First-principles data

Calculations on La<sub>2</sub>Ir<sub>2</sub>Zn (space group #71) with DFT (r2SCAN) yield a cell volume V of 220.3 Å³, a number of formula units Z of 2 and a volume per atom of 22.03 Å³. Calculations on rock salt cadmium sulfide (space group #225) with DFT (PBE) yield a unit cell volume (8 atoms) of 166.8 Å³. Calculations on RaCu2BiSb (space group P4/nmm) with r²SCAN+rVV10 yield a volume of the conventional unit cell of 250.8 Å³ and a number of formula units Z of 2. With r²SCAN+rVV10, we obtain for Cs<sub>3</sub>Sr<sub>2</sub>Ni<sub>8</sub>Ge<sub>8</sub> (space group #123) a volume of the conventional unit cell of 489.9 Å³ and a number of atoms in the cell of 21. Calculations on TiPt<sub>2</sub>SSe<sub>5</sub> (space group #156) with r²SCAN+D3(BJ) yield a conventional cell volume (Z = 1) of 190.9 Å³. With DFT (r2SCAN), we obtain for AgY<sub>3</sub>N (space group Pnma, orthorhombic) a volume of the conventional unit cell of 433.0 Å³ and a number of atoms in the cell of 20. With optB86b-vdW, we obtain for Sn<sub>2</sub>Te<sub>2</sub>Se (space group #166) a unit-cell volume (hexagonal axes) of 444.4 Å³, a number of atoms in the cell of 15 and a volume per atom of 29.63 Å³. Calculations on PdAg4Au7 (space group P-3m1) with DFT (r2SCAN) yield a unit cell volume of 618.1 Å³ and a number of atoms in the cell of 36. With r²SCAN+rVV10, we obtain for Cs1 Ga1 Sb4 Se12 Si2 (space group #9) a conventional cell volume (Z = 4) of 2348 Å³. With PET-OMat-S (machine-learned potential), we obtain for CdHgVO4 (space group Cm) a conventional cell volume of 201.7 Å³ and a number of formula units Z of 2. Calculations on RuIrSi2 (space group P21) with DFT (PBEsol) yield a cell volume (Z = 2) of 104.1 Å³ and a volume per atom of 13.01 Å³. Calculations on Zr<sub>2</sub>WC<sub>2</sub>P (space group #160) with DFT (r2SCAN) yield a unit cell volume (hexagonal axes) of 248.8 Å³ and a number of atoms in the cell of 18.